Computed values

compound & space group & system & method & result \\
\hline
C10H8CdClN3O2 & P-1, no. 2 & - & r2SCAN+rVV10 & conduction-band effective mass at 14° to the b direction 1.5 m_e; electron mass in a direction 16° away from the perpendicular to the b–c plane 4.7 m_e; effective mass of electrons at an angle of 7° to the crystallographic c axis 15 m_e \\
CsYCoBr$_{6}$ & No. 5 & - & HSE06 & size of the largest magnetic moment inside any cobalt atomic sphere 2.69 Bohr magnetons \\
Rb$_{2}$Hg$_{7}$ & No. 164 & - & r2SCAN & Bader partial charge averaged over Rb sites 0.76 e; Bader partial charge averaged over Hg sites -0.22 e \\
Pr$_{2}$Mn$_{3}$Cu$_{9}$As$_{7}$ & No. 174 & - & r2SCAN & bulk modulus K 103 GPa \\
MnCrO3 & P-1 & at 600 K & r2SCAN+U & 50% thermal conductivity accumulation frequency at 100 nm grain size 128 1/cm; 90% thermal conductivity accumulation frequency at 100 nm grain size 301 1/cm \\
tetragonal CdZnTe$_{2}$(100) [zincblende (110)] with an orthorhombic KNbO$_{3}$(010) overlayer & - & - & r2SCAN+rVV10 & ideal work of separation 0.44 J/m^2; shortest nearest-neighbor distance across the interface 1.94 Å; interface dipole -1.63 eV \\
sodium yttrium sulfide & No. 164 & - & HSE06 & formation enthalpy -2.00 eV atom⁻¹ \\
Cs$_{3}$SI & No. 62 & - & r2SCAN & mean atomic volume 55.0 A^3/atom \\